Computed values

According to r2SCAN meta-GGA, ScHf2Fe9 in R-3m has a ΔE_hull of 35 meV atom⁻¹, an E_coh of 5.04 eV atom⁻¹, a total density of states (TDOS) at EF of 0.47 per eV per atom, a bare Sommerfeld coefficient of 13.3 mJ/(mol K²), a mass density of 8.90 g/cc and a formation energy per atom including spin-orbit coupling of -0.145 eV atom⁻¹. According to r2SCAN meta-GGA, La5Ge3P in P63/mcm has a ΔE_hull of 91 meV atom⁻¹, an E_coh of 4.92 eV atom⁻¹, a total density of states (TDOS) at EF of 0.05 per eV per atom, a bare Sommerfeld coefficient of 1.17 mJ/(mol K²) and a mass density of 5.95 g/cc. According to r2SCAN meta-GGA, MoFe2Pt8 in C2/m has a ΔE_hull of 51 meV atom⁻¹, an E_coh of 5.76 eV atom⁻¹, a total density of states (TDOS) at EF of 0.62 per eV per atom, a bare Sommerfeld coefficient of 16.2 mJ/(mol K²), a mass density of 17.97 g/cc and a formation energy per atom including spin-orbit coupling of -0.255 eV atom⁻¹. According to r2SCAN meta-GGA, Ti4MoCo3 in P4/mmm has a ΔE_hull of 30 meV atom⁻¹, an E_coh of 5.12 eV atom⁻¹, a total density of states (TDOS) at EF of 0.66 per eV per atom, a bare Sommerfeld coefficient of 12.40 mJ/(mol K²) and a mass density of 6.90 g/cc. At the r2SCAN+U level, Sr2NiSbO6 in C2/m shows a ΔE_hull of 41 meV atom⁻¹, a total density of states (TDOS) at EF of 0.02 per eV per atom, a bare Sommerfeld coefficient of 0.5 mJ/(mol K²), a mass density of 6.15 g/cc and a formation energy per atom including spin-orbit coupling of -2.198 eV atom⁻¹. According to r2SCAN+rVV10, BaRh in R-3m has a ΔE_hull of 11 meV atom⁻¹, an E_coh of 4.20 eV atom⁻¹, a total density of states (TDOS) at EF of 1.09 per eV per atom, a bare Sommerfeld coefficient of 5.12 mJ/(mol K²) and a mass density of 5.66 g/cc. At the r2SCAN meta-GGA level, FeRh4ZnIn2 in P4/mmm shows a ΔE_hull of 16 meV atom⁻¹, an E_coh of 4.53 eV atom⁻¹, a total density of states (TDOS) at EF of 0.18 per eV per atom, a bare Sommerfeld coefficient of 3.36 mJ/(mol K²) and a mass density of 10.62 g/cc. According to r2SCAN meta-GGA, NbMn6Ge6 in P6/mmm has a ΔE_hull of 30 meV atom⁻¹, an E_coh of 3.96 eV atom⁻¹, a total density of states (TDOS) at EF of 0.24 per eV per atom, a bare Sommerfeld coefficient of 7.4 mJ/(mol K²) and a mass density of 7.88 g/cc. At the r2SCAN meta-GGA level, Y3IrGe3 in C2/m shows a ΔE_hull of 12 meV atom⁻¹, an E_coh of 5.44 eV atom⁻¹, a total density of states (TDOS) at EF of 0.52 per eV per atom, a bare Sommerfeld coefficient of 8.54 mJ/(mol K²), a mass density of 7.56 g/cc and a formation energy per atom including spin-orbit coupling of -0.991 eV atom⁻¹. At the r2SCAN meta-GGA level, Ti4C2Se in Cmcm shows a ΔE_hull of 50 meV atom⁻¹, an E_coh of 6.20 eV atom⁻¹, a total density of states (TDOS) at EF of 0.59 per eV per atom, a bare Sommerfeld coefficient of 9.80 mJ/(mol K²) and a mass density of 5.41 g/cc. At the r2SCAN meta-GGA level, Ti3VGa2C2 in P3m1 shows a ΔE_hull of 6 meV atom⁻¹, an E_coh of 5.73 eV atom⁻¹, a total density of states (TDOS) at EF of 0.43 per eV per atom, a bare Sommerfeld coefficient of 8.16 mJ/(mol K²) and a mass density of 5.67 g/cc. At the r2SCAN meta-GGA level, Mg2AgAl in Cmcm shows a ΔE_hull of 16 meV atom⁻¹, an E_coh of 2.59 eV atom⁻¹, a total density of states (TDOS) at EF of 0.27 per eV per atom, a bare Sommerfeld coefficient of 2.60 mJ/(mol K²) and a mass density of 4.03 g/cc.